Simulation summary

Formula, Space group, Method, Remark, Result
Co2Ni4B, P21/c, r²SCAN, the magnetic order is undecided, magnetic moment 4.61 μB per formula unit
Cd11ReAs24, #21, r2SCAN+rVV10, -, total spin moment per formula unit 3.00 μB
CrHo2O2S4, #11, r2SCAN+rVV10, 4f moments left out; the magnetic order is undecided, magnetic moment 3.00 μB per formula unit
In3Sr8, #2, r²SCAN, -, net magnetic moment 0.00 μB/formula unit
Ti2HfBa3O9, #164, r²SCAN, -, magnetic moment 0.00 μB per formula unit
Fe7Ti4Si, #164, r²SCAN, -, total magnetic moment per formula unit 11.2 μB
HgNi6Mn, #123, vdW-DF, another spin order may be lower, net moment per formula unit 5.70 μB
IrSr3NaO6, #167, GGA-PBEsol, -, net magnetic moment 2.00 μB per formula unit
CaPdAsO6, P312, r²SCAN, -, magnetic moment 1.00 μB/formula unit
MnCoFe2Pt4Pd2Ni2, Pm, GGA-PBEsol, another spin order may be lower, magnetic moment per formula unit 13.98 μB
MoGa3Ge, R-3m, r²SCAN, -, total spin moment 0.00 μB/formula unit
Mn2SeTe, P2/m, r²SCAN, -, total spin moment 0.00 μB/formula unit
spinel tricobalt tetraoxide, -, r²SCAN, in its own antiferromagnetic order, magnetic moment per formula unit 0.00 μB
Hf5N2, #15, r²SCAN, -, net magnetic moment 0.00 μB per formula unit
NiCoZr2Ge2, #115, GGA-PBEsol, -, magnetic moment 0.49 μB/formula unit
CoMn2, #69, optB86b-vdW, another spin order may be lower, net moment per formula unit 3.53 μB
FePtNi, P-6m2, v2-sregTM, another spin order may be lower, net magnetic moment 3.88 μB per formula unit
Ni2Sc3Mg2, #65, r²SCAN, other calculations of this phase find no net moment, total magnetic moment 0.54 μB per formula unit
Sc2CS, #166, r²SCAN, -, magnetic moment 0.00 μB per formula unit
Ga16Pd7V6, #225, GGA-PBE, another spin order may be lower, net magnetic moment 12.24 μB per formula unit
Ta3Zr2B3N2, #63, GGA-PBE, -, total magnetic moment per formula unit 0.00 μB
CdCuO2, R3m, LDA, -, total magnetic moment per formula unit 0.00 μB
PtCu, Pm-3m, r²SCAN, -, magnetic moment 0.00 μB per formula unit
SnC2H6F2, P21/c, r2SCAN+rVV10, -, net magnetic moment 0.00 μB per formula unit
BaSnF6, R-3, rev-vdW-DF2, -, net magnetic moment 0.00 μB/formula unit
Pb2AsVO6, #25, GGA-PBE, -, total spin moment 0.25 μB/formula unit
scandium chromite, #161, GGA-PBE, other calculations of this phase find no net moment, total magnetic moment per formula unit 3.0 μB
MgLa2GeO6, #148, HSE, -, net magnetic moment 0.00 μB per formula unit
FeSbF6, #148, r2SCAN+U, -, magnetic moment per formula unit 0.00 μB
Ga4Zr4TiHf, #83, r²SCAN, another spin order may be lower, magnetic moment per formula unit 3.72 μB
LiGe, #10, r²SCAN, -, total spin moment 0.00 μB per formula unit
Ti6O7, #2, r²SCAN, -, magnetic moment 0.00 μB/formula unit